Calculated properties

Formula & Space group & Functional & Result \\
\hline
B$_{2}$NAs & P$\bar{4}$m2 & r2SCAN+rVV10 & cell volume (4 atoms) 38.14 Å³ \\
Cu$_{3}$AlTe$_{4}$ & I$\bar{4}$2m & r2SCAN+rVV10 & unit cell volume 412.3 Å³; number of formula units Z 2 \\
ZnIn$_{2}$SnAs$_{4}$ & I$\bar{4}$2m & hybrid DFT (HSE06) & unit cell volume (16 atoms) 431.8 Å³ \\
AsPO$_{5}$ & P2$_{1}$2$_{1}$2$_{1}$ & DFT (r2SCAN) & volume of the conventional unit cell (Z = 4) 315.3 Å³ \\
InAl2PBi2 & P3m1 & DFT-LDA & volume of the unit cell (6 atoms) 174.6 Å³; volume per atom 29.10 Å³ \\
MgZnO$_{2}$ & R$\bar{3}$m & SevenNet-l3i5 (machine-learned potential) & cell volume V (hexagonal axes) 119.0 Å³; number of formula units Z 3; volume per atom 9.920 Å³ \\
Ba16RhZr7O32 & P4/mmm & r2SCAN0 & volume of the conventional unit cell 923.4 Å³; number of formula units Z 1; volume per atom 16.49 Å³ \\
Ca3LaNP2 & Immm & MACE-MPA-0+D3(BJ) (machine-learned potential) & unit cell volume (14 atoms) 324.7 Å³; volume per atom 23.20 Å³ \\
Si$_{3}$Ge$_{2}$Sn & P3m1 & DFT (PBEsol) & volume of the conventional unit cell 138.8 Å³; number of formula units Z 1 \\
Fe$_{2}$CoIr$_{9}$ & P4/mmm & DFT (r2SCAN) & cell volume V (Z = 1) 164.5 Å³ \\
GeSn$_{5}$N$_{8}$ & I$\bar{4}$ & PET-OMat-S (machine-learned potential) & cell volume V 411.5 Å³; number of formula units Z 2; volume per atom 14.70 Å³ \\
CuGeP$_{2}$ & I$\bar{4}$2d & PET-MAD-S 1.6 (machine-learned potential) & cell volume V (16 atoms) 298.0 Å³ \\